r2SCAN run on LiMn5CoP4 in Amm2 finished: volume of the conventional unit cell = 272.1 Å³, number of atoms in the cell = 22, volume per atom = 12.37 Å³
LAK run on zinc-blende GaP in F-43m finished: volume of the conventional unit cell (Z = 4) = 168.1 Å³
r²SCANh run on Zn8Al8BiAs7S8 in R3m finished: volume of the conventional unit cell (hexagonal axes) = 4172 Å³, number of formula units Z = 6
rev-vdW-DF2 run on W3MoS8 in P-6m2 finished: volume of the conventional unit cell = 214.8 Å³, number of formula units Z = 1, volume per atom = 17.90 Å³
PBE+D4 run on SrZnAlSi2 in P3m1 finished: volume of the conventional unit cell (Z = 1) = 109.4 Å³, volume per atom = 21.89 Å³
rev-vdW-DF2 run on GeSi2C3 in P3m1 finished: volume of the conventional unit cell (Z = 1) = 69.75 Å³
HSE06 run on FeRuP2 in C2 finished: volume of the conventional unit cell = 99.56 Å³, number of atoms in the cell = 8
r2SCAN run on PbPtF6 in R-3 finished: volume of the conventional unit cell (hexagonal axes) = 315.1 Å³, number of atoms in the cell = 24, volume per atom = 13.13 Å³
r2SCAN run on Na3LaEr2S6 in C2/m finished: volume of the conventional unit cell (24 atoms) = 558.7 Å³
MACE-MPA-0 (machine-learned potential) run on NaAsS2 in C2/c finished: volume of the conventional unit cell (16 atoms) = 375.4 Å³
r²SCAN+rVV10 run on LiInTe2 in I222 finished: volume of the conventional unit cell (16 atoms) = 502.7 Å³
GFN1-xTB (tight binding) run on Nb5Se2 in I4/mmm (remark: doubtful: it relaxed to a cell whose proportions differ from the given one's by over 8%) finished: volume of the conventional unit cell (14 atoms) = 245.4 Å³
r2SCAN run on Nb24O25 in Pm-3m finished: volume of the conventional unit cell (Z = 1) = 606.1 Å³
r²SCAN+rVV10 run on KNaGa2I4 in P2/m finished: volume of the conventional unit cell = 293.3 Å³, number of formula units Z = 1
vdW-DF2 run on BaSrPtO3 in C2/m finished: volume of the conventional unit cell = 430.1 Å³, number of atoms in the cell = 24
PBEsol run on La3ZnAl3Si2 in P-62m finished: volume of the conventional unit cell = 195.5 Å³, number of formula units Z = 1